Calculated properties

compound	symmetry	theory	result
BaNi4In2Si4	I-42m	DFT-PBE	conventional cell volume 373.6 Å³; number of atoms in the cell 22
tetragonal Al₂NiRu	P4/mmm	LAK	cell volume V 51.78 Å³; number of formula units Z 1; volume per atom 12.94 Å³
tetragonal ordered Ge₀.₅Si₀.₅C	I4̄2d	DFT-PBE	cell volume V 181.1 Å³; number of atoms in the cell 16; volume per atom 11.32 Å³
Ni5In2Sn	Cmmm	DFT-HSE06	cell volume V (Z = 2) 223.6 Å³